CaAu2Te2 (P-3m1, No. 164)
functional: r2SCAN+rVV10
cell volume: 140.8 Å³
number of atoms in the cell: 5
volume per atom: 28.16 Å³

Mn2Fe4Ni (R-3m, No. 166)
functional: r2SCAN meta-GGA
cell volume (hexagonal axes, 21 atoms): 212.7 Å³